First-principles data

## MgZnPdF₆ (space group P3̄1c)
r²SCAN results
Curie Weiss temperature: -26 K

## RbGdCdSe₃ (space group Cmcm)
r2SCAN+rVV10 results
Curie Weiss temperature: -8.1 K

## Rb3NaIr2O8 (space group C2/m)
r²SCAN results
Curie Weiss temperature: -20 K

## RbK2Cu2Cl7 (space group I4/mmm)
r²SCAN results
Curie Weiss temperature: -91 K